First-principles data

| crystal | symmetry | system | functional | result |
|---|---|---|---|---|
| (100)-oriented SbAsTe3 surface | C2/m | outermost layer Te, subsurface AsTe | r2SCAN+rVV10 | surface energy γ 0.2 J/m² |
| ordered Rb1.5KLi0.5P | R-3m | - | r²SCAN | volume 32 Å³ per atom |
| (001)-oriented Cd3O2Cl2 surface | P21/c | 14.9 Å thick film | PET-MAD-S 1.6 (machine-learned potential) | surface energy γ 0.7 J/m² |
| Ni3OF5 | P21 | - | r2SCAN+U | CBM effective mass 39.00 m_0 |
| Sn2Au4Y3Si2 | Immm | - | r²SCAN | electronic density of states N(EF) with SO coupling 0.27 per eV per atom |
| NiZrAs2 | P4/nmm | - | r²SCAN | Ni quadrupolar coupling magnitude 10.9 MHz; frequency of the uppermost Ni NQR line 5.45 MHz |
| CuNiLaGe2 | P4/nmm | - | r²SCAN | avg. Bader vol. (La) 20.8 Å^3; avg. Bader vol. (Ni) 14.6 Å^3; avg. Bader vol. (Cu) 14.8 Å^3; avg. Bader vol. (Ge) 18.7 Å^3 |
| In2Te2S | Imm2 | hole transport | HSE06+SOC | maximum S²σ/τ at room temperature for abs(S) ≥ 100 μV/K 4.0 ×10¹⁰ W/(m K² s); maximum S²σ/τ at 600 K for abs(S) ≥ 100 μV/K 26 ×10¹⁰ W/(m K² s) |
| Li2SrO2 | I41/amd | - | LDA+U | volume 13 Å³ per atom |
| Ni12Tb2As7 | P-6 | - | r²SCAN | plasma frequency 1.96 eV; √⟨v_F²⟩ 1.98 ×10⁵ m/s; λ × ρ0 28.1 ×10⁻¹⁶ Ω m²; lowest free-carrier plasma energy 1.32 eV; maximum plasma frequency 2.84 eV; product of bulk resistivity and mean free path (ρ0λ) along the optimal axis 14.7 ×10⁻¹⁶ Ω m² |
| RhLaN3 | Cmmm | - | r²SCAN | reflectance (λ = 450 nm) 43 %; reflectance (λ = 550 nm) 42 %; reflectance (λ = 633 nm) 37 %; reflectance (λ = 650 nm) 37 % |
| Cr2PbTl2O8 | R-3m | hole transport | r2SCAN+SOC | Seebeck coefficient (1e+18 cm⁻³ doping, 900 K) 800 μV/K; Seebeck coefficient (1e+19 cm⁻³ doping, 900 K) 602 μV/K; Seebeck coefficient (1e+20 cm⁻³ doping, 900 K) 403 μV/K; Seebeck coefficient (1e+21 cm⁻³ doping, 900 K) 204 μV/K |